Calculated properties

When AgGa2AsSe2 in I-4m2 is calculated with HSE06 + SOC, the intrinsic Seebeck coefficient at 600 K is -523 μV/K and the intrinsic Seebeck coefficient at 900 K is -355 μV/K. We ran r2SCAN + SOC on ordered Mg0.2Zn0.8Te in P3m1, No. 156 and found that its intrinsic Saa(900 K) is -601 μV/K. We ran r2SCAN + SOC on SnS2 in R-3m, No. 166 and found that its intrinsic Seebeck coefficient at 900 K is -447 μV/K. When DyPdSb in P63mc, No. 186 is calculated with r2SCAN + SOC (remark: The undoped crystal's own electrons and holes change the coefficient by 10 μV/K or more up to 10²⁰ per cm³ at 300 K, up to 10²⁰ at 600 K and up to 10²⁰ at 900 K, and the second set's often at heavier doping and lower temperature too. Those values, of which some even have their sign reversed, hang on the overlap, and on giving electrons and holes the same relaxation time. In the DFT code and without spin-orbit coupling, HSE06 gives these bands no gap), the intrinsic Seebeck coefficient at 300 K is -14 μV/K, the intrinsic Seebeck coefficient at 600 K is -9 μV/K and the intrinsic Seebeck coefficient at 900 K is -4 μV/K. When MgIn2Te4 in I-4, No. 82 is calculated with r2SCAN + SOC, the intrinsic Seebeck coefficient at 900 K is -208 μV/K. When CuCo4GaS8 in F-43m, No. 216 is calculated with r2SCAN + SOC (remark: The undoped crystal's own electrons and holes change the coefficient by 10 μV/K or more up to 10¹⁸ per cm³ at 600 K and up to 10²⁰ at 900 K, and the second set's often at heavier doping and lower temperature too. Those values, of which some even have their sign reversed, hang on the gap, and on giving electrons and holes the same relaxation time. r2SCAN usually makes a gap too narrow. HSE06 gives these bands a gap of 1.56 eV), the intrinsic Seebeck coefficient at 600 K is -538 μV/K and the intrinsic Seebeck coefficient at 900 K is -392 μV/K. When WC-type TaN is calculated with r2SCAN + SOC (remark: The undoped crystal's own electrons and holes change the coefficient by 10 μV/K or more up to 10¹⁹ per cm³ at 300 K, up to 10²⁰ at 600 K and up to 10²⁰ at 900 K, and the second set's often at heavier doping and lower temperature too. Those values hang on the overlap, and on giving electrons and holes the same relaxation time. r2SCAN can close a real gap. HSE06 gives these bands no gap), the intrinsic Seebeck coefficient at 300 K is 16 μV/K, the intrinsic Seebeck coefficient at 600 K is 38 μV/K and the intrinsic Seebeck coefficient at 900 K is 51 μV/K. When AuSbTe in C2/c, No. 15 is calculated with HSE06 + SOC, the intrinsic Seebeck coefficient along the least conductive principal axis at 300 K is 106 μV/K, the intrinsic Seebeck coefficient along the least conductive principal axis at 600 K is -50 μV/K and the intrinsic Seebeck coefficient along the least conductive principal axis at 900 K is -92 μV/K. When K2AgBi in Cmcm, No. 63 is calculated with r2SCAN + SOC (remark: The undoped crystal's own electrons and holes change the coefficient by 10 μV/K or more up to 10¹⁸ per cm³ at 900 K, and the second set's often at heavier doping and lower temperature too. Those values hang on the gap, and on giving electrons and holes the same relaxation time. r2SCAN usually makes a gap too narrow. HSE06 gives these bands a gap of 1.12 eV), the intrinsic Seebeck coefficient at 600 K is -544 μV/K and the intrinsic Seebeck coefficient at 900 K is -404 μV/K. We ran HSE06 + SOC on CuAu-type CuInTe2 and found that its intrinsic Saa(300 K) is -615 μV/K, its intrinsic Saa(600 K) is -326 μV/K, its intrinsic Saa(900 K) is -228 μV/K, its Seebeck tensor component Scc at 300 K without doping is -600 μV/K, its Seebeck tensor component Scc at 600 K without doping is -294 μV/K and its Seebeck tensor component Scc at 900 K without doping is -197 μV/K. We ran r2SCAN + SOC on InSbSe3 in Cmc21, No. 36 (remark: The undoped crystal's own electrons and holes change the coefficient by 10 μV/K or more up to 10¹⁸ per cm³ at 600 K and up to 10¹⁹ at 900 K, and the second set's often at heavier doping and lower temperature too. Those values, of which some even have their sign reversed, hang on the gap, and on giving electrons and holes the same relaxation time. r2SCAN usually makes a gap too narrow. HSE06 gives these bands a gap of 0.58 eV) and found that its intrinsic Saa(300 K) is -117 μV/K, its intrinsic Saa(600 K) is -5 μV/K, its intrinsic Saa(900 K) is 14 μV/K, its undoped thermopower at 300 K with ∇T along b is -468 μV/K, its undoped thermopower at 600 K with ∇T along b is -262 μV/K and its undoped thermopower at 900 K with ∇T along b is -222 μV/K. We ran r2SCAN + SOC on PrPdP in P63/mmc, No. 194 (remark: The undoped crystal's own electrons and holes change the coefficient by 10 μV/K or more up to 10²¹ per cm³ at 300 K, up to 10²¹ at 600 K and up to 10²¹ at 900 K, and the second set's often at heavier doping and lower temperature too. Those values, of which some even have their sign reversed, hang on the overlap, and on giving electrons and holes the same relaxation time. r2SCAN can close a real gap. In the DFT code and without spin-orbit coupling, HSE06 gives these bands no gap) and found that its intrinsic Saa(300 K) is -2 μV/K, its intrinsic Saa(600 K) is -4 μV/K, its intrinsic Saa(900 K) is -4 μV/K, its Seebeck tensor component Scc at 300 K without doping is -24 μV/K, its Seebeck tensor component Scc at 600 K without doping is -61 μV/K and its Seebeck tensor component Scc at 900 K without doping is -90 μV/K. We ran HSE06 + SOC on 1T-TiS2 in P-3m1 and found that its intrinsic Seebeck coefficient at 300 K is 372 μV/K, its intrinsic Seebeck coefficient at 600 K is 179 μV/K and its intrinsic Seebeck coefficient at 900 K is 116 μV/K. When arsenopyrite-type RhSb2 is calculated with r2SCAN + SOC (remark: The undoped crystal's own electrons and holes change the coefficient by 10 μV/K or more up to 10¹⁹ per cm³ at 300 K, up to 10²⁰ at 600 K and up to 10²⁰ at 900 K, and the second set's often at heavier doping and lower temperature too. Those values, of which some even have their sign reversed, hang on the gap, and on giving electrons and holes the same relaxation time. HSE06 gives these bands a gap of 0.14 eV), the intrinsic Seebeck coefficient at 300 K is 2 μV/K, the intrinsic Seebeck coefficient at 600 K is -6 μV/K and the intrinsic Seebeck coefficient at 900 K is -5 μV/K. We ran HSE06 + SOC on BaAg2GeSe2S2 in C2 and found that its S (undoped, highest-σ direction, 600 K) is -158 μV/K, its S (undoped, highest-σ direction, 900 K) is -88 μV/K, its thermopower S at 600 K (undoped, direction of second-highest electrical conductivity) is -3 μV/K, its thermopower S at 900 K (undoped, direction of second-highest electrical conductivity) is 20 μV/K, its intrinsic Seebeck coefficient along the least conductive principal axis at 600 K is -374 μV/K and its intrinsic Seebeck coefficient along the least conductive principal axis at 900 K is -266 μV/K. We ran r2SCAN + SOC on Bi2AsS2 in C2/m, No. 12 (remark: The undoped crystal's own electrons and holes change the coefficient by 10 μV/K or more up to 10¹⁹ per cm³ at 300 K, up to 10¹⁹ at 600 K and up to 10²⁰ at 900 K, and the second set's often at heavier doping and lower temperature too. Those values, of which some even have their sign reversed, hang on the gap, and on giving electrons and holes the same relaxation time. r2SCAN usually makes a gap too narrow. HSE06 gives these bands a gap of 0.12 eV) and found that its S (undoped, highest-σ direction, 300 K) is -120 μV/K, its S (undoped, highest-σ direction, 600 K) is -128 μV/K, its S (undoped, highest-σ direction, 900 K) is -144 μV/K, its thermopower S at 300 K (undoped, direction of second-highest electrical conductivity) is 103 μV/K, its thermopower S at 600 K (undoped, direction of second-highest electrical conductivity) is 108 μV/K and its thermopower S at 900 K (undoped, direction of second-highest electrical conductivity) is 109 μV/K. We ran r2SCAN + SOC on Ag2HgSI2 in Cmc21, No. 36 and found that its intrinsic Saa(900 K) is -735 μV/K, its undoped thermopower at 900 K with ∇T along b is -721 μV/K and its Seebeck tensor component Scc at 900 K without doping is -795 μV/K. When SrBiO3 in P21/c, No. 14 is calculated with r2SCAN + SOC (remark: The undoped crystal's own electrons and holes change the coefficient by 10 μV/K or more up to 10¹⁸ per cm³ at 600 K and up to 10¹⁹ at 900 K, and the second set's often at heavier doping and lower temperature too. Those values, of which some even have their sign reversed, hang on the gap, and on giving electrons and holes the same relaxation time. r2SCAN usually makes a gap too narrow. HSE06 gives these bands a gap of 1.06 eV), the intrinsic Seebeck coefficient at 600 K is -179 μV/K and the intrinsic Seebeck coefficient at 900 K is -136 μV/K. When Ag2CdSiS4 in I-42m, No. 121 is calculated with r2SCAN + SOC, the intrinsic Saa(900 K) is -512 μV/K and the Seebeck tensor component Scc at 900 K without doping is -759 μV/K. We ran r2SCAN + SOC on Ag2CdSiSe2S2 in Fmm2 (remark: The undoped crystal's own electrons and holes change the coefficient by 10 μV/K or more up to 10¹⁸ per cm³ at 900 K, and the second set's often at heavier doping and lower temperature too. Those values hang on the gap, and on giving electrons and holes the same relaxation time. r2SCAN usually makes a gap too narrow. HSE06 gives these bands a gap of 1.54 eV) and found that its intrinsic Seebeck coefficient at 600 K is -543 μV/K and its intrinsic Seebeck coefficient at 900 K is -375 μV/K. We ran r2SCAN + SOC on GeS in P21/m, No. 11 (remark: The undoped crystal's own electrons and holes change the coefficient by 10 μV/K or more up to 10¹⁹ per cm³ at 600 K and up to 10¹⁹ at 900 K, and the second set's often at heavier doping and lower temperature too. Those values hang on the gap, and on giving electrons and holes the same relaxation time. r2SCAN usually makes a gap too narrow. HSE06 gives these bands a gap of 0.47 eV) and found that its intrinsic Seebeck coefficient along the least conductive principal axis at 300 K is 181 μV/K, its intrinsic Seebeck coefficient along the least conductive principal axis at 600 K is 114 μV/K and its intrinsic Seebeck coefficient along the least conductive principal axis at 900 K is 81 μV/K. We ran r2SCAN + SOC on BiGaS3 in Ama2, No. 40 and found that its intrinsic Seebeck coefficient at 900 K is -268 μV/K. We ran r2SCAN + SOC on Rh2Se3 in Pbcn, No. 60 (remark: The undoped crystal's own electrons and holes change the coefficient by 10 μV/K or more up to 10²⁰ per cm³ at 300 K, up to 10²⁰ at 600 K and up to 10²¹ at 900 K, and the second set's often at heavier doping and lower temperature too. Those values, of which some even have their sign reversed, hang on the overlap, and on giving electrons and holes the same relaxation time. r2SCAN can close a real gap. HSE06 gives these bands a gap of 0.20 eV) and found that its Seebeck tensor component Scc at 300 K without doping is -7 μV/K, its Seebeck tensor component Scc at 600 K without doping is -4 μV/K and its Seebeck tensor component Scc at 900 K without doping is -7 μV/K. When Cs2Pd3Se4 in Fmmm, No. 69 is calculated with HSE06 + SOC, the intrinsic Seebeck coefficient at 900 K is -177 μV/K.